Simulation summary

r²SCAN run on Zn4MgCa2ON4 [P21/m], (001) facet finished: surface energy = 0.85 J/m2
SevenNet-0 (machine-learned potential) run on VCo2NiSi5 [P3m1], (11-20) surface, 5.6 Å film (remark: doubtful: the cells may differ in a second way, such as a distortion that only some of them made, so their differences needn't come from the stated change) finished: surface energy = 1.42 J/m2
r²SCAN run on NiZrSi2 [Cmcm], (131) facet, treated as non-magnetic finished: surface energy = 1.47 J/m2
r²SCAN run on AgGeON [Pmc21], (010) facet finished: surface energy = 1.03 J/m2
r²SCAN run on rhombohedral WLaN3, (02-21) facet finished: surface energy = 1.46 J/m2
r²SCAN run on Gd2Si2O7 [C2/m], (111) facet finished: surface energy = 1.29 J/m2
r2SCAN+rVV10 run on LiGeN [R3m], (11-20) facet finished: surface energy = 0.94 J/m2
r2SCAN+rVV10 run on Cu2GeTe3 [Imm2], (010) surface, ending in CuTe over GeTe finished: surface energy = 0.47 J/m2
r²SCAN run on W2VSi6 [I4/mmm], (103) facet finished: surface energy = 2.35 J/m2
r²SCAN run on Zn2Pd2Sr [I4/mmm], (116) facet finished: surface energy = 1.00 J/m2
GGA-PBEsol run on CrWB [Immm], (100) facet, 6.1 Å thick film finished: surface energy = 4.30 J/m2
GGA-PBEsol run on Cd2Sr [Imma], (110) facet, 8.5 Å thick film finished: surface energy = 0.77 J/m2